Ba₃Sr₃As₂P₄ (#189), (10-11) surface, top layer half a layer of Sr, then Ba, from the bulk band edges
functional: r²SCAN+rVV10
surface EA: 2.04 eV

ZrAlC₂ (#123)
functional: DFT-r2SCAN
ρλ figure of merit for basal-plane transport: 11.76 10⁻¹⁶ Ω m²
c-axis resistivity–mean free path product: 4.586 10⁻¹⁶ Ω m²

Ba3NiIr2O9 (P63/mmc)
functional: r²SCAN+U
formation energy: -1.97 eV atom⁻¹

EuFe₂P₂ (#139), (101) surface, d_slab = 7.1 Å
functional: DFT-PBEsol
average nearest-neighbour interatomic distance: 2.316 angstrom
z_max − z_min of the slab's atomic positions: 6.069 angstrom
shortest interatomic contact: 2.129 angstrom

zircon-type CeSiO₄
functional: DFT-HSE06
magnetization M: 0.00 μ_B/atom

TlWF₆ (#2)
functional: r²SCAN+U
hole effective density of states (Nv) at room temperature: 6.2e+20 cm^-3
energy separation to the next valence band of the same spin: 2.34 eV
splitting between the highest spin-up and highest spin-down valence states: 2.23 eV

CuInAl₄Se₈ (#5)
functional: DFT-r2SCAN
volume: 24.8 A^3/atom

SrGdZn₂Ga₂ (#164)
functional: DFT-r2SCAN
lowest optical phonon frequency at Γ (imaginary shown as negative): 81.73 cm⁻¹

Mn₃(P₂O₇)₂ (#1)
functional: r²SCAN+U
convex hull distance ΔE_hull: 51 meV/atom
volumetric mass density: 2.90 g/cc

Cs3RbTl2F6 (C2/m)
functional: DFT-r2SCAN
volume: 24.4 A^3/atom

IrP2 (P21/c), holes
functional: r²SCAN with spin–orbit coupling
remark: The undoped crystal's own electrons and holes change the coefficient by 10 μV/K or more up to 10¹⁹ per cm³ at 900 K, and the second set's often at heavier doping and lower temperature too. Those values hang on the gap, and on giving electrons and holes the same relaxation time. r2SCAN usually makes a gap too narrow. HSE06 gives these bands a gap of 1.17 eV
maximum PF/τ at room temperature: 19 ×10¹⁰ W/(m K² s)
maximum PF/τ at 600 K: 51 ×10¹⁰ W/(m K² s)
maximum PF/τ at 900 K: 79 ×10¹⁰ W/(m K² s)

SrAuScSe3 (P21/m), holes
functional: r²SCAN with spin–orbit coupling
remark: The undoped crystal's own electrons and holes change the coefficient by 10 μV/K or more up to 10¹⁹ per cm³ at 300 K, up to 10²⁰ at 600 K and up to 10²⁰ at 900 K, and the second set's often at heavier doping and lower temperature too. Those values, of which some even have their sign reversed, hang on the gap, and on giving electrons and holes the same relaxation time. r2SCAN usually makes a gap too narrow. HSE06 gives these bands a gap of 0.50 eV
Seebeck coefficient at 900 K and a carrier concentration of 1e+18 cm⁻³: -18 μV K⁻¹
Seebeck coefficient at 900 K and a carrier concentration of 1e+19 cm⁻³: -5 μV K⁻¹
Seebeck coefficient at 900 K and a carrier concentration of 1e+20 cm⁻³: 91 μV K⁻¹
Seebeck coefficient at 900 K and a carrier concentration of 1e+21 cm⁻³: 43 μV K⁻¹

NbRh₂Pt₆ (#136)
functional: DFT-r2SCAN
volume: 15.1 A^3/atom

Mo₂Ni₃Pt₄ (#12)
functional: DFT-r2SCAN
formation energy: -0.24 eV atom⁻¹

RbHoSe2 (R-3m)
functional: r²SCAN+rVV10
square root of the per-axis mean-square displacement (MSD) of Rb at 0 K: 0.051 angstrom
square root of the per-axis mean-square displacement (MSD) of Ho at 0 K: 0.035 angstrom
square root of the per-axis mean-square displacement (MSD) of Se at 0 K: 0.043 angstrom

Y₅Bi₄Te (#87)
functional: r²SCAN+rVV10
minimum Y–Bi interatomic distance: 3.11 angstrom
minimum Y–Te interatomic distance: 3.13 angstrom

Ca₂RhGe₂ (#12)
functional: DFT-r2SCAN
principal EFG component V_zz at the Rh site: -5.28 ×10²¹ V/m²
EFG asymmetry parameter η at the Rh site: 0.27

ZrGaH (#62)
functional: DFT-r2SCAN
imaginary part of the dielectric constant due to interband transitions at 0.5 eV: 60
imaginary part of the dielectric constant due to interband transitions at 0.75 eV: 47
imaginary part of the dielectric constant due to interband transitions at 1 eV: 35
imaginary part of the dielectric constant due to interband transitions at 1.25 eV: 29
imaginary part of the dielectric constant due to interband transitions at 1.5 eV: 25
imaginary part of the dielectric constant due to interband transitions at 2 eV: 20

CsLiSnAs₂ (#12)
functional: r²SCAN+rVV10 shifted to the HSE06 gap
n(589 nm) at 18° from c: 2.94
n (E ∥ b, λ = 589 nm): 2.97
index of refraction at 27° to the a-axis for a wavelength of 589 nm: 3.21

Cs₃SnF₇ (#127)
functional: DFT-r2SCAN
convex hull distance ΔE_hull: 4 meV/atom
E_coh per atom: 4.03 eV atom⁻¹
volumetric mass density: 4.64 g/cc
formation energy with SOC: -2.981 eV atom⁻¹

double perovskite Sr₂AlNbO₆, N_O center
functional: r²SCAN with HSE06 band edges
E(0/+1) - E_VBM: 1.30 eV
E_CBM - E(0/+1): 3.22 eV
E(−1/0) - E_VBM: 1.59 eV
E_CBM - E(−1/0): 2.93 eV

ZrAl₃(101)/InAs(110) interface
functional: r²SCAN+rVV10
remark: this method failed a lab check: work of separation
work of separation W_sep: 1.55 J/m^2

YIrSi3 (I4mm)
functional: DFT-r2SCAN
imaginary part of the dielectric constant due to interband transitions at 3 eV: 17
imaginary part of the dielectric constant due to interband transitions at 5 eV: 8.1

LaPd₈Bi₂ (#71)
functional: DFT-r2SCAN
bismuth 6s occupation number per atom: 1.8
centre of gravity of the occupied Bi 6s states with respect to the Fermi energy: -11.17 eV
bismuth 6p occupation number per atom: 3.1
centre of gravity of the occupied Bi 6p states with respect to the Fermi energy: -4.03 eV

W2O5 (C2/c), (100) surface
functional: DFT-r2SCAN
vacuum work function: 5.76 eV

MgZnS2 (P-4m2)
functional: DFT-r2SCAN
square root of the per-axis mean-square displacement (MSD) of Mg at 298 K: 0.108 angstrom
square root of the per-axis mean-square displacement (MSD) of Zn at 298 K: 0.109 angstrom
square root of the per-axis mean-square displacement (MSD) of S at 298 K: 0.099 angstrom

MgCdSTe (P3m1), +1% uniaxial strain along [0001], other dimensions held
functional: HSEsol
lowest optical phonon frequency at Γ (imaginary shown as negative): 41.34 cm⁻¹

cubic TiAl₃, +0.5% (001) biaxial strain
functional: DFT-PBEsol
lowest optical phonon frequency at Γ (imaginary shown as negative): 257.6 cm⁻¹

Sr₃Ag₂Au₃ (#63)
functional: DFT-r2SCAN
imaginary part of the dielectric constant due to interband transitions at 0.5 eV: 75
imaginary part of the dielectric constant due to interband transitions at 0.75 eV: 47
imaginary part of the dielectric constant due to interband transitions at 1 eV: 29
imaginary part of the dielectric constant due to interband transitions at 1.25 eV: 24
imaginary part of the dielectric constant due to interband transitions at 1.5 eV: 15
imaginary part of the dielectric constant due to interband transitions at 2 eV: 14

Cd3AlGa2Sb3Te3 (Cm)
functional: DFT-HSE06
formation energy: -0.39 eV atom⁻¹

Ba2FeInO6 (P4/mmm)
functional: r²SCAN+U
imaginary part of the dielectric constant due to interband transitions at 3 eV: 5.9
imaginary part of the dielectric constant due to interband transitions at 5 eV: 0.65

beta-CdP₂, N_P center, crystallographic site 8b, atomic coordinates (0.02, 0.02, 0.63)
functional: r²SCAN with HSE06 band edges
N_unpaired (q = +1): 1
N_unpaired (q = 0): 0.00